BaTaO₃ (Pm3̄m, No. 221)
functional: r²SCAN
unit-cell volume (5 atoms): 69.18 Å³

ScCu₂InO₄ (C2/m, No. 12)
functional: r²SCAN
volume of the conventional unit cell: 213.3 Å³
number of atoms in the cell: 16

RbNb₄Br₁₁ (Pmma, No. 51)
functional: r²SCAN+rVV10
cell volume (Z = 2): 852.5 Å³

Ti₂Nb₂Ru (R3̄m, No. 166)
functional: HSE
volume of the conventional unit cell (hexagonal axes, 15 atoms): 245.0 Å³
volume per atom: 16.33 Å³

Fe₁₀Pd₁₇Al₃ (C2, No. 5)
functional: r²SCAN
unit-cell volume: 841.8 Å³
number of formula units Z: 2

Mn₃CrPt₁₂ (Im3̄m, No. 229)
functional: GGA-PBEsol
volume of the unit cell (32 atoms): 463.3 Å³

Ba4Nd2Cd3Se10 (Cmc21)
functional: r²SCAN+rVV10
conventional cell volume: 2268 Å³
number of formula units Z: 4
volume per atom: 29.84 Å³

In₂BiTe (Cmcm, No. 63)
functional: r²SCAN+rVV10
unit cell volume: 520.6 Å³
number of atoms in the cell: 16

Bi₃O₃SCl (P4/nmm, No. 129)
functional: r²SCAN+rVV10
volume of the unit cell (16 atoms): 286.6 Å³
volume per atom: 17.91 Å³

LaY3As4 (Cmmm)
functional: r²SCAN+rVV10
volume of the conventional unit cell: 411.0 Å³
number of formula units Z: 2
volume per atom: 25.69 Å³

Li₄Mg₅Ta₂O₁₂ (C2, No. 5)
functional: r²SCAN
unit cell volume (46 atoms): 447.6 Å³

Fe₃Rh₄Ga (P4₂/mmc, No. 131)
functional: r²SCAN
unit cell volume: 857.6 Å³
number of atoms in the cell: 64

Au2AgSn (P4/mmm)
functional: r²SCAN
volume of the unit cell: 77.50 Å³
number of formula units Z: 1
volume per atom: 19.38 Å³

Ga₂TeSe (P6̄m2, No. 187)
functional: r²SCAN+D3(BJ)
cell volume V: 219.6 Å³
number of formula units Z: 2
volume per atom: 27.45 Å³

CaZnO₂ (Cmmm, No. 65)
functional: MACE-MPA-0 (machine-learned potential)
unit cell volume (16 atoms): 251.1 Å³
volume per atom: 15.69 Å³

MgMnGa (P2₁/m, No. 11)
functional: r²SCAN
unit cell volume (Z = 2): 103.1 Å³

SrPd₂Si₂ (P4/nmm, No. 129)
functional: r²SCAN
volume of the conventional unit cell: 185.1 Å³
number of formula units Z: 2

HfGeO₄ (P4̄m2, No. 115)
functional: MS2
unit cell volume: 62.77 Å³
number of formula units Z: 1

RbBrF₂ (P6₃/mmc, No. 194)
functional: r²SCAN
unit-cell volume (Z = 2): 216.1 Å³

C₁₀H₁₇Cl₅ORuS₂ (P1̄, No. 2)
functional: r²SCAN+rVV10
unit cell volume (72 atoms): 835.2 Å³

Fe₇Co (Im3̄m, No. 229)
functional: EAM (force field)
conventional cell volume: 186.3 Å³
number of atoms in the cell: 16

ilmenite NiTiO3 (R-3)
functional: r²SCAN+rVV10
remark: not the ground state
volume of the conventional unit cell (hexagonal axes, Z = 6): 297.6 Å³

CaIn₂P₂ (P6₃/mmc, No. 194)
functional: HSE
unit cell volume (10 atoms): 247.7 Å³

Si2GeSn (P-4m2)
functional: LDA
unit-cell volume (4 atoms): 95.36 Å³